r2SCAN+U run on SrErCuFeO5 (P4mm), (001) surface (remark: may be polar) finished: surface energy σ = 1.36 J/m²
DFT-r2SCAN run on GaRuO4 (P2_1/c) finished: shear modulus = 97 GPa, elastic modulus (E) = 256 GPa
DFT-HSE06 run on CoMoF6 (R-3), (0001) face, outermost layer Co, subsurface 3 F, from the bulk band edges finished: surface ionization potential = 8.81 eV
PBEsol+DMFT run on Ba3FeSn2O9 (P-3m1), at 2.5 GPa finished: largest long-lived d-shell local moment in the paramagnetic state = 3.904 μ_B, maximum equal-time d-shell moment = 4.046 μ_B
r2SCAN with HSE06 band edges run on Mg5CdS6 (C2/m), Li_Cd center finished: E(+1/−1) - E_VBM = 0.16 eV, E_CBM - E(+1/−1) = 2.91 eV
r2SCAN+rVV10 run on Ba6GaI5 (C2/m) finished: Ba 5d partial density of states at the Fermi level per eV per Ba atom = 0.68, Ga 4s partial density of states at the Fermi level per eV per Ga atom = 0.001, Ga 4p partial density of states at the Fermi level per eV per Ga atom = 0.32, I 5p partial density of states at the Fermi level per eV per I atom = 0.035
DFT-r2SCAN run on UHf3N4 (R-3m) finished: U local moment = 1.59 μ_B
DFT-r2SCAN run on La3Pd12Sn (P4/mmm) finished: imaginary part of the interband dielectric function at 0.5 eV = 43, imaginary part of the interband dielectric function at 0.75 eV = 24, imaginary part of the interband dielectric function at 1 eV = 15, imaginary part of the interband dielectric function at 1.25 eV = 14, imaginary part of the interband dielectric function at 1.5 eV = 19, imaginary part of the interband dielectric function at 2 eV = 19
DFT-r2SCAN run on TiSbS2 (C2/c) finished: g(EF) = 0.51 per eV per atom
r2SCAN+U run on Rb2CrF6 (Fm-3m) finished: per-axis rms displacement of Rb atoms from equilibrium at 298 K = 0.158 Å, per-axis rms displacement of Cr atoms from equilibrium at 298 K = 0.137 Å, per-axis rms displacement of F atoms from equilibrium at 298 K = 0.174 Å
r2SCAN+rVV10 run on monolayer MoTe2 on AuIn2(111) finished: unrelaxed interfacial cleavage energy = 0.469 J/m², equilibrium interlayer distance deq = 2.97 Å, work function Φ of the contact = 4.21 eV, vacuum level (VL) shift due to the added sheet = 0.0250 eV
PBE0 run on α-aluminum(III) oxide (R-3c), (Ca_Al + N_O) complex (remark: Ca_Al–N_O(+4) can rearrange into a lower defect; Ca_Al–N_O(+4) may not be converged; the host may rearrange around Ca_Al–N_O(+2); the host may rearrange around Ca_Al–N_O(+4)) finished: E(+4/+2) - E_VBM = 0.81 eV
DFT-r2SCAN run on Ca4CuAg3 (Pmm2) finished: Cu-site Vzz = -2.89 ×10²¹ V/m², asymmetry parameter η of the Cu EFG tensor = 0.65, abs(CQ) for Cu = 15.4 MHz, highest NQR transition frequency for Cu = 8.22 MHz
HSE06 + SOC run on CdInAsS (R3m) finished: undoped thermopower at 600 K with ∇T along a = -320 μV/K, undoped thermopower at 900 K with ∇T along a = -229 μV/K, Seebeck coefficient Sc of the undoped material at 600 K = -719 μV/K, Seebeck coefficient Sc of the undoped material at 900 K = -510 μV/K
DFT-r2SCAN run on SrSnS3 (Pm-3m) finished: average volume per atom = 25.1 Å3/atom
dielectric-dependent PBE0 run on interface between a-La0.8Sc0.2O1.5 and single-layer molybdenum disulfide (remark: a learned potential made the glass; this method failed its lab check) finished: computed Eg of the dielectric = 5.326 eV
r2SCAN+rVV10 run on Y6GaBi2 (P-62m) finished: magnetic moment per atom = 0.66 Bohr magnetons per atom
DFT-r2SCAN run on La2MgAu4Sn3 (P-4m2) finished: L* value = 77, CIE a* = 0.00, CIE 1976 b* coordinate = 1, C* (CIELAB color) = 1
HSE06+D3 run on perfluoroethylene (C2F4) (P2_1/c), at 2 GPa (remark: doubtful) finished: directionally averaged hole effective mass (harmonic mean) = 4.233 mₑ
DFT-r2SCAN run on Cs3RbAg2F9 (P-3m1) finished: formation energy relative to the convex hull = 24 meV/atom, cohesive energy per atom = 3.33 eV/atom, crystal density = 4.97 g/cm^3
DFT-r2SCAN run on NdCoAsO (P4/nmm) finished: optical dielectric constant (real part, 633 nm) = 2.6, ε″(633 nm) = 9.5
DFT-r2SCAN run on ZrCo2Si2 (I4/mmm), neutral V_Co center, Co-rich finished: formation energy = 1.41 eV
r2SCAN+rVV10 run on Ni3GaTe2, free-standing 2D crystal, two layers, turned 180°, Te over Ni finished: D(E) averaged from about 0.2 eV below to about 0.2 eV above EF = 0.580 states/eV per atom, interlayer binding energy Eb of the two sheets = 0.378 J/m²
DFT-r2SCAN run on Ir2CuZn (C2/m) finished: optical dielectric constant (real part, 633 nm) = -7.9, ε″(633 nm) = 33